According to DFT (r2SCAN), La2Co2Al in #15 has a V/N of 20.9 Å³ per atom.

At the DFT (r2SCAN) level, AuTeO4 in #12 shows a me* (⊥ bc) of 0.79 mₑ, an electron effective mass along b of 1.7 mₑ and an electron effective mass along c of 2.8 mₑ.

At the DFT (r2SCAN) level, Sr3BN3 in #123 shows a B–N nearest-neighbor distance of 1.35 Å and a Sr–N nearest-neighbor distance of 2.40 Å.

At the DFT-PBEsol level, BeMg7S6Se2 in P3m1 shows a CBM effective mass of 0.25 mₑ.

At the r²SCAN+rVV10 with HSE06 band edges level, Ti on Al's site in Al2Se3 in Cc (site 4a at 0.03 0.25 0.5, in the growth that favours it most) shows an energy of defect formation with the Fermi level at the gap centre of 1.18 eV.

According to AM05, BaSbAs in P3m1 has a density of electronic states g(E) within roughly 0.2 eV on either side of the Fermi level of 0.206 states/eV per atom.

In experiments on unstrained NaBO2 (R-3c), the refractive index is 1.461 (at 589 nm, least principal value). At the HSE06+BSE level, NaBO2 in #36 (uniaxial strain ∥ [010]: +3%) shows an Eb (lowest direct exciton) of 1.355 eV, a photon energy of the first optically allowed exciton resonance of 4.660 eV and a refractive index n at 589 nm with electron-hole interaction of 1.587.

According to HSE06 + spin-orbit coupling, mobile electrons in YBiO4 in #14 has a thermopower at 600 K for a doping level of 1e+18 cm⁻³ of -485 μV/K, a thermopower at 600 K for a doping level of 1e+19 cm⁻³ of -290 μV/K, a thermopower at 600 K for a doping level of 1e+20 cm⁻³ of -122 μV/K and a thermopower at 600 K for a doping level of 1e+21 cm⁻³ of -39 μV/K.

At the r²SCAN+rVV10 level, Pnna SnWO4(010) grown on R-3c RhF3(01-12) shows a work of separation (WoS) of 1.53 J/m² and a shortest interatomic distance across the interface of 2.16 Å.

According to G0W0@r²SCAN, Y3Ga5O12 in Ia-3d has an offset of the lowest direct bandgap above the fundamental bandgap in one-shot GW before excitonic corrections of 0.00 eV.

At the DFT (r2SCAN) level, MnRhGe in #46 shows a maximum on-site magnetic moment of 3.93 μB, an absolute DOS spin polarization at EF of 36 % and an E(lowest non-FM order) − E(FM) of 51 meV per magnetic atom.

At the r²SCAN+U level, HgCrMoF6 in #163 shows an energy separation between the spin-up and spin-down valence band maxima of 0.02 eV and an energy separation between the spin-up and spin-down conduction band minima of 0.88 eV.

According to DFT (r2SCAN), Ti2Co2Pd in #127 has a product of resistivity and electron mean free path along the least favourable axis of 24.5 ×10⁻¹⁶ Ω m².

According to DFT (r2SCAN), ZrTiPdCu in P4mm has an unsigned quadrupole coupling constant (QCC) of Ti of 8.89 MHz, a highest pure quadrupole resonance frequency of titanium of 1.91 MHz, a Vzz at the Pd nucleus of -6.37 ×10²¹ V/m², a quadrupole asymmetry parameter for palladium of 0.00, an unsigned quadrupole coupling constant (QCC) of Pd of 102 MHz and a highest pure quadrupole resonance frequency of palladium of 30.5 MHz.

According to DFT (r2SCAN), La2MgZn4Ge3 in P-4m2 has an interband ε2 averaged over 800–2500 nm of 35.

At the DFT (r2SCAN) level, Ti4ZnAl5 in #83 shows an interband part of Im ε(ω) at a photon energy of 3 eV of 13 and an interband part of Im ε(ω) at a photon energy of 5 eV of 11.

At the DFT (r2SCAN) level, Ti2FeIr2AuAl2 in #115 shows a K0 of 195 GPa.

At the DFT (r2SCAN) level, ordered PtSe0.25S0.75 in #115 shows a root-mean-square displacement of platinum along the c axis at 298 K of 0.055 Å, a u_rms of Pt perpendicular to c at 298 K of 0.079 Å, a root-mean-square displacement of selenium along the c axis at 298 K of 0.053 Å, a u_rms of Se perpendicular to c at 298 K of 0.075 Å, a root-mean-square displacement of sulfur along the c axis at 298 K of 0.054 Å and a u_rms of S perpendicular to c at 298 K of 0.075 Å.

At the DFT-PBEsol level, YRhF6 in #148 shows a C33 of 48.39 GPa, a C44 of 31.77 GPa, a longitudinal acoustic velocity (polycrystalline average) of 2.928 km/s, a transverse wave speed cT in a polycrystalline solid of 2.131 km/s and a Debye temperature (elastic) of 274.1 K.

According to DFT (r2SCAN), U2Co2In in #127 has a reflectance at 450 nm of 54 %, a reflectance at 550 nm of 58 %, a reflectance at 633 nm of 59 % and a reflectance at 650 nm of 59 %.

According to DFT (r2SCAN), Au2Zn2In in I4/mmm has a Vzz at the Zn nucleus of -0.72 ×10²¹ V/m², a quadrupole asymmetry parameter for zinc of 0.00, an unsigned quadrupole coupling constant (QCC) of Zn of 2.11 MHz, a highest pure quadrupole resonance frequency of zinc of 0.633 MHz, a Vzz at the In nucleus of 5.82 ×10²¹ V/m² and a quadrupole asymmetry parameter for indium of 0.00.

According to DFT (r2SCAN), GeB4O7 in #31 (remark: signs depend on the cell's orientation) has a piezoelectric constant e15 of 0.38 C/m2, a piezoelectric constant e24 of 0.81 C/m2, a piezoelectric constant e31 of 0.46 C/m2, a piezoelectric constant e32 of 0.90 C/m2 and a piezoelectric constant e33 of 0.36 C/m2.

At the DFT (r2SCAN) level, La2Al3 in Cmce shows an interband part of Im ε(ω) at a photon energy of 0.5 eV of 45, an interband part of Im ε(ω) at a photon energy of 0.75 eV of 36, an interband part of Im ε(ω) at a photon energy of 1 eV of 30, an interband part of Im ε(ω) at a photon energy of 1.25 eV of 31, an interband part of Im ε(ω) at a photon energy of 1.5 eV of 27 and an interband part of Im ε(ω) at a photon energy of 2 eV of 25.

According to DFT (r2SCAN), Ti6TaAl3 in P21/m has a largest spin magnetic moment in an atom-centered sphere of 0.99 μB.

At the DFT (r2SCAN) level, AgAsO3 in #148 shows a ΔHf of -0.99 eV atom⁻¹.

At the r²SCAN + spin-orbit coupling level, ordered Sr0.5Ca0.5O in #123 shows a valence-band split-off energy of 0.076 eV, a valence-band spin-splitting energy of 0.00 meV, a linear spin-splitting coefficient for holes of 0.00 eV Å, a conduction-electron spin splitting of 0.00 meV and a linear spin-splitting coefficient of the conduction band of 0.00 eV Å.

According to r²SCAN+U, Fe2CrO4 in #76 has a distance to the convex hull of 4 meV per atom and a density of 5.11 g/cm³.

At the DFT (r2SCAN) level, Gd2Si2O7 in P41212 (at 600 K) shows a cubic anharmonicity of the forces at classical thermal amplitudes as a percentage of the harmonic term of 19, a four-phonon share of heat-carrying phonon scattering in per cent of 8 and a 100 × κC/(κP + κC) of 23.

At the DFT (r2SCAN) level, MgPtIn4 in #140 shows a Vzz at the Mg nucleus of -2.59 ×10²¹ V/m², a quadrupole asymmetry parameter for magnesium of 0.00, an unsigned quadrupole coupling constant (QCC) of Mg of 12.5 MHz, a highest pure quadrupole resonance frequency of magnesium of 3.74 MHz, a Vzz at the In nucleus of -5.48 ×10²¹ V/m² and a quadrupole asymmetry parameter for indium of 0.68.

According to DFT (r2SCAN), Sb-for-Si substitution at the C49-TiSi2(010)//Si(001) interface (areal density 1.69 × 10¹⁴ cm⁻²) (remark: the contact is strongly strained; the reference site may not be converged; a lone dopant may differ; an idealized interface; this method failed its lab check) has an interface segregation energy E_seg with respect to bulk Si of -1.11 eV, an interface segregation energy relative to bulk C49-TiSi2 of -2.02 eV and an energy of the impurity in bulk C49-TiSi2 with respect to bulk silicon of 0.91 eV.

At the r²SCAN + spin-orbit coupling level, mobile electrons in BaZnSn in #194 (remark: The undoped crystal's own electrons and holes change the coefficient by 10 μV/K or more up to 10²¹ per cm³ at 300 K, up to 10²¹ at 600 K and up to 10²¹ at 900 K, and the second set's often at heavier doping and lower temperature too. Those values hang on the overlap, and on giving electrons and holes the same relaxation time. r2SCAN can close a real gap) shows a thermopower at room temperature for a doping level of 1e+20 cm⁻³ of -8 μV/K and a thermopower at room temperature for a doping level of 1e+21 cm⁻³ of -15 μV/K.

At the hybrid DFT (HSE06) level, HgSnBi2 in #59 shows a calculated electronic band gap of 0.00 eV.